DFT results

Within PBE+D3(BJ), Bi2PSe3 [P3m1] is found to have a cell volume (Z = 2) of 308.3 Å³. Nb2Se3 (niobium selenide) [P6322, hexagonal] was studied in DFT (r2SCAN), where its cell volume equals 422.2 Å³, its number of formula units Z equals 4 and its volume per atom equals 21.11 Å³. Within MACE-MPA-0 (machine-learned potential), Zr2NbAu [P4/mmm] is found to have a cell volume (Z = 1) of 81.15 Å³. Cd2HgS3 (cadmium mercury sulfide) [Cmc21, orthorhombic] was studied in DFT-PBEsol, where its cell volume equals 601.0 Å³ and its number of atoms in the cell equals 24. Within r2SCAN+rVV10, molybdenum ditelluride (MoTe2) [C2/m, monoclinic] is found to have a cell volume (12 atoms) of 314.8 Å³. silicon carbide (SiC) [P-6m2, hexagonal] was studied in rev-vdW-DF2, where its cell volume equals 55.18 Å³ and its number of formula units Z equals 2. Within LAK, LiN3 [C2/m] is found to have a cell volume of 85.84 Å³, a number of atoms in the cell of 8 and a volume per atom of 10.73 Å³. Within DFT-PBEsol, MnCo3Ga2 intermetallic [Cmmm, orthorhombic] is found to have a cell volume (12 atoms) of 135.9 Å³. Within DFT (r2SCAN), Cu2ZnSnSe2S2 [Fmm2] is found to have a cell volume of 684.5 Å³ and a number of formula units Z of 4. Ag2CdSiS2Se2 [Fmm2, orthorhombic] was studied in DFT-PBEsol, where its cell volume equals 743.3 Å³ and its number of atoms in the cell equals 32. Zr5NbAu2 intermetallic [P-4m2, tetragonal] was studied in BEEF-vdW, where its cell volume (Z = 1) equals 165.3 Å³. Within DFT (LDA), chalcopyrite lithium gallium telluride is found to have a cell volume (16 atoms) of 449.8 Å³ and a volume per atom of 28.11 Å³. Ag6BiF12 (silver bismuth fluoride) [R-3, rhombohedral] was studied in DFT (r2SCAN), where its cell volume (hexagonal axes) equals 885.8 Å³, its number of formula units Z equals 3 and its volume per atom equals 15.54 Å³. Within r2SCAN+D3(BJ), NaAlSe2 [R-3m] is found to have a cell volume (hexagonal axes) of 244.9 Å³ and a number of atoms in the cell of 12. Within DFT-PBEsol, WTiO4 [Cmmm] is found to have a cell volume of 129.2 Å³ and a number of atoms in the cell of 12. Within hybrid DFT (HSE06), La2Tc3O9 (lanthanum technetium oxide) [Pmma, orthorhombic] is found to have a cell volume of 720.2 Å³, a number of atoms in the cell of 56 and a volume per atom of 12.86 Å³. ZnPdCu2 intermetallic [P4/mmm, tetragonal] was studied in DFT (LDA), where its cell volume (4 atoms) equals 48.90 Å³. Cd2SnPbAs2Sb2 [C2, monoclinic] was studied in DFT (r2SCAN), where its cell volume equals 518.4 Å³ and its number of formula units Z equals 2. Cs2InP (cesium indium phosphide) [Amm2, orthorhombic] was studied in DFT (r2SCAN), where its cell volume (8 atoms) equals 336.8 Å³. Ba2Hf2ZrO8 (barium hafnium zirconium oxide) [C2/m, monoclinic] was studied in DFT-PBEsol, where its cell volume equals 418.9 Å³ and its number of atoms in the cell equals 26. Cu3AsP [Cmcm, orthorhombic] was studied in r2SCAN+rVV10, where its cell volume (Z = 4) equals 300.6 Å³. Ta2CN [P3m1] was studied in DFT (r2SCAN), where its cell volume (4 atoms) equals 54.10 Å³. Within DFT (r2SCAN), Li3Pd4Sb (lithium palladium antimonide) [I4/mmm, tetragonal] is found to have a cell volume (Z = 2) of 230.4 Å³ and a volume per atom of 14.40 Å³. Within DFT-PBEsol, ScInSe2 (scandium indium selenide) [R3m, rhombohedral] is found to have a cell volume (hexagonal axes, 12 atoms) of 291.5 Å³ and a volume per atom of 24.29 Å³. Within r2SCAN+D3(BJ), Hf3TiSe8 (hafnium titanium selenide) [P-3m1, trigonal] is found to have a cell volume of 291.5 Å³, a number of formula units Z of 1 and a volume per atom of 24.29 Å³. Within DFT-PBEsol, magnesium telluride (MgTe) [R3m, rhombohedral] is found to have a cell volume (hexagonal axes) of 600.8 Å³ and a number of atoms in the cell of 18. Within r2SCAN+D3(BJ), ZrSnSe2Te2 [P-3m1, trigonal] is found to have a cell volume of 175.2 Å³ and a number of formula units Z of 1. Rb2AgAuTe2 [P-6m2] was studied in DFT (r2SCAN), where its cell volume (Z = 1) equals 205.2 Å³ and its volume per atom equals 34.20 Å³. Si4Ge3C [P-43m, cubic] was studied in GFN1-xTB (tight binding), where its cell volume (Z = 1) equals 155.9 Å³. KNaZnCdBiSb [Cm, monoclinic] was studied in DFT-PBEsol, where its cell volume (Z = 2) equals 349.1 Å³. SnSi4C [Cm, monoclinic] was studied in DFT-PBEsol, where its cell volume equals 214.5 Å³ and its number of formula units Z equals 2. Cd3MgSe4 (cadmium magnesium selenide) [R-3m, rhombohedral] was studied in PET-OMat-S (machine-learned potential), where its cell volume (hexagonal axes) equals 553.6 Å³ and its number of formula units Z equals 3.